Computed values

wurtz-kesterite Ag2ZnSiS4, neutral point defect V(Zn), Zn-rich by r²SCAN -> E_f (unrelaxed) 3.92 eV
Sr2InTiS5 [Cmc21] by r²SCAN -> minimum titanium–sulfur bond distance d_min 2.35 angstrom, minimum indium–sulfur bond distance d_min 2.39 angstrom, minimum strontium–sulfur bond distance d_min 2.95 angstrom
C20H4F10O6 [P2_1/c, #14], point defect S(F), site 4e at 0.46 0.09 0.85, in the growth that favours it most by r2SCAN+rVV10 with HSE06 band edges -> formation energy with the Fermi level at midgap 0.76 eV
tetragonal ZnGeP2(110)/tetragonal CuAlSe2(110) heterojunction by r2SCAN+rVV10 with dielectric-dependent hybrid r2SCAN band edges (remark: not checked against measurements) -> valence-band offset (ZnGeP2 minus CuAlSe2) 0.34 eV, conduction-band offset (ZnGeP2 minus CuAlSe2) -0.34 eV